Calculated properties

| formula | space group | case | theory | remark | result |
|---|---|---|---|---|---|
| SnLa3LiS7 | P63, No. 173 | - | r²SCAN + spin-orbit coupling | - | valence-band spin-orbit splitting ΔSO 0.14 eV; SOC-induced valence-band spin splitting 0.00 meV; coefficient α of the SOC-induced valence-band spin splitting 0.07 eV Å; conduction-band spin splitting Δc 5 meV |
| ordered In0.5Ga0.5N | I-42d, No. 122 | - | HSE06 with spin-orbit coupling where it matters, at 300 K | - | n-type DOS effective mass md* at the HSE06 level 0.13 m0 |
| PaOS | P4/nmm, No. 129 | - | DFT (r2SCAN) | - | maximum local spin magnetic moment μ_spin within a sphere 0.60 Bohr magnetons |
| Na8GeP4 | Fd-3m, No. 227 | - | DFT (r2SCAN) | - | closest Ge–P contact distance 2.41 angstrom; closest Na–Ge contact distance 2.90 angstrom; closest Na–P contact distance 2.96 angstrom |
| Mn2LiKSi4O12 | C2/m, No. 12 | - | r²SCAN+U | - | electric field gradient Vzz at Si -2.19 ×10²¹ V/m²; silicon electric field gradient (EFG) asymmetry parameter 0.20 |
| AlGa2PSb2 | P3m1, No. 156 | - | PET-OMat-S (machine-learned potential) | without LO-TO splitting | highest optical phonon frequency at Γ 332 cm⁻¹ |
| CdC4N2H4Cl2 | C2/m, No. 12 | - | r²SCAN+rVV10 | - | ρ 2.67 g cm⁻³; energy relative to competing phases 196 meV atom⁻¹; atomisation energy per atom 4.47 eV atom⁻¹ |
| Mn2Tm (10-10) | P63/mmc, No. 194 | Tm2Mn-terminated, with Mn beneath | DFT (r2SCAN) | - | WF 3.51 eV |
| Mg6CuLiO8 | Fm-3m, No. 225 | - | r²SCAN+U | - | largest atomic magnetic moment 0.95 Bohr magnetons; saturation magnetization 0.00 T; energy gain of the FM state over the most stable alternative spin configuration -24.4 meV per magnetic atom |
| LiBrI6 | R-3m, No. 166 | - | DFT (PBEsol) | - | K0 16 GPa |
| AlB2-type uranium disilicide | - | - | DFT (r2SCAN) | - | shear modulus G 63 GPa; tensile modulus 156 GPa |
| Sc2Y5LaO12 | P1, No. 1 | - | DFT (LDA) | - | computed smallest direct gap 4.331 eV |
| LaInAl | P-6m2 | (11-20) surface, 11.9 Å film | DFT (PBEsol) | - | electronic density of states near the Fermi level (within about 0.2 eV) 0.724 states/eV per atom |
| Al2Zn | Pnma, No. 62 | - | DFT (r2SCAN) | - | ρλ figure of merit along the worst transport axis 6.83 ×10⁻¹⁶ Ω m² |
| CaTiS3O12 | R3c, No. 161 | electrons | r²SCAN + spin-orbit coupling | The electrons are so heavy that they may hop rather than move in bands, which the calculation assumes | Seebeck coefficient S at T = 900 K and doping concentration 1e+18 cm⁻³ -819 μV K⁻¹; Seebeck coefficient S at T = 900 K and doping concentration 1e+19 cm⁻³ -621 μV K⁻¹; Seebeck coefficient S at T = 900 K and doping concentration 1e+20 cm⁻³ -422 μV K⁻¹; Seebeck coefficient S at T = 900 K and doping concentration 1e+21 cm⁻³ -222 μV K⁻¹ |
| RbLiFeSe2 | I-4m2 | - | DFT (r2SCAN) | - | net magnetization 0.00 μ_B/atom |
| Tl5Se2Cl | P4/ncc, No. 130 | - | r²SCAN+rVV10 shifted to the HSE06 gap | - | computed absorption onset relative to the band gap 0.33 eV; lowest photon energy with direct absorption coefficient α_dir ≥ 10 μm⁻¹ 2.02 eV; α at 589 nm (direct transitions only) 12 per μm; ideal solar cell efficiency for a 0.5 μm thick absorber with direct absorption only 16.1 % |
| IrPb2F8 | C2/m, No. 12 | - | DFT (r2SCAN) | - | mean-field ordering temperature 1.9 K; paramagnetic Curie temperature θp 1.9 K; magnon energy bandwidth 2.1 meV; stiffness constant D in the magnon dispersion E = Dq² 1.6 meV Å²; exchange stiffness 0.00 pJ/m |
| NiPd4 | I4/mmm, No. 139 | uniaxial strain ∥ [110]: +1% | PBEsol+DMFT | - | largest local d moment surviving at long times in the paramagnet 0.666 Bohr magnetons; highest instantaneous on-site magnetic moment of the d electrons 1.074 Bohr magnetons; effective mass enhancement 1.615 |
| ordered Sc0.5Al0.5N | P-4m2, No. 115 | (110) in-plane biaxial strain of -1% | HSE06+BSE | - | binding energy E_bind of the lowest momentum-direct exciton 0.443 eV; BSE refractive index at 589 nm 2.442 |
| Zn4P6N12Te | I-43m | - | DFT (r2SCAN) | - | frequency ω of the strongest infrared-active mode 1026 cm⁻¹; IR intensity of the most intense mode 13672 km/mol; sum of IR intensities 28558 km/mol; ωLO,max 1142 cm⁻¹ |
| In2ScS4 | Imma, No. 74 | - | hybrid DFT (HSE06) | - | computed band gap with SOC 0.00 eV |
| TaTi5C6 | C2/m, No. 12 | - | DFT (r2SCAN) | - | E_f -0.98 eV atom⁻¹ |
| Ba2BS6 | P21/c | - | r²SCAN+rVV10 | - | shear modulus G 13.7 GPa; tensile modulus 35.9 GPa; Poisson's ratio 0.31; ρ 3.51 g cm⁻³; bulk modulus 31.7 GPa; universal anisotropy 0.64 |